| formula | symmetry | functional | result |
|---|---|---|---|
| ZrTaRu | Cmcm | r2SCAN | resistivity times mean free path along worst axis 29.5 ×10⁻¹⁶ Ω m² |
| Hg2WO4 | C2/c | r2SCAN | electron Frohlich coupling 2.33; electron polaron binding 92 meV; electron polaron mass 1.1 m_e; hole Frohlich coupling 2.00; hole polaron binding 81 meV; hole polaron mass 1.0 m_e |